[PBEsol+DMFT] cubic PdAuSn (F-43m, No. 216): Sommerfeld coefficient γ = 3.165 mJ/(mol K²)
[r2SCAN] hexagonal Hf6InSb2 (P-62m, No. 189): E_above_hull = 49 meV/atom, atomization energy per atom = 5.47 eV/atom, D(E_F) = 0.30 per eV per atom, γ_band = 6.39 mJ/(mol K²), crystal density = 11.99 g/cc, ΔE_f with SOC = -0.395 eV/atom
[r2SCAN, harmonic] chalcopyrite-type CuPN2: ratio of upper to lower edge energy of the lowest-energy phonon gap with the r2SCAN meta-GGA (taken as 1 if gapless) = 1.05, r2SCAN zero-point vibrational energy = 91.8 meV/atom, harmonic vibrational entropy at 298 K from r2SCAN = 64.0 J/(mol K)
[r2SCAN] orthorhombic AgIn5Ga2 (Cmcm, No. 63): E_above_hull = 79 meV/atom, atomization energy per atom = 2.51 eV/atom, D(E_F) = 0.40 per eV per atom, γ_band = 7.52 mJ/(mol K²), crystal density = 7.29 g/cc
[PET-MAD, harmonic, on a structure that the potential relaxed and DFT didn't] trigonal NiAlAsSe (P3m1, No. 156): first phononic band gap edge ratio from a machine-learned interatomic potential (upper/lower, 1 when there is no gap) = 1, zero-point energy from a machine-learned potential = 36.7 meV/atom, MLIP vibrational entropy S_vib at 298 K = 124.0 J/(mol K)
[r2SCAN] Au5Sn with 2/20 substitution of Au atoms by Fe and 1/4 substitution of Sn atoms by Zn: relative formation volume ΔV_f/V_elements = -2.48 %, formation energy = -0.000783 eV/atom, energy relative to the lowest-energy decomposition products = 0.073 eV/atom
[r2SCAN] olivine-type Mg2SnS4: vibrational entropy at 50 K = 16.1 J/(mol K), vibrational entropy at 100 K = 57.4 J/(mol K), vibrational entropy at 200 K = 137.2 J/(mol K), vibrational entropy at 298 K = 196.7 J/(mol K), vibrational entropy at 600 K = 312.2 J/(mol K), vibrational entropy at 1000 K = 399.7 J/(mol K)
[r2SCAN+rVV10] amorphous lead tellurium oxide (Pb/(Pb+Te) = 0.48) (remark: a learned potential made the glass): S_vib(300 K) = 3.64 k_B per atom, ZPE = 51.9 meV/atom